{"compound": "Ag1 Ga2 Ir2", "space_group": "P4/mbm", "method": "DFT-r2SCAN", "N_5d(EF) of Ir in states/(eV·Ir atom)": 0.49, "N_4d(EF) of Ag in states/(eV·Ag atom)": 0.090, "N_4s(EF) of Ga in states/(eV·Ga atom)": 0.036, "N_4p(EF) of Ga in states/(eV·Ga atom)": 0.30}